Task: estimate the r2SCAN meta-GGA result for intermetallic Mn9Cu2Al5 in P4mm, no. 99.
Answer: unit cell volume 214.1 Å³ and number of formula units Z 1

Task: estimate the DFT (PBEsol) result for Ga3AlP4 in P-4m2.
Answer: unit cell volume 161.6 Å³ and number of atoms in the cell 8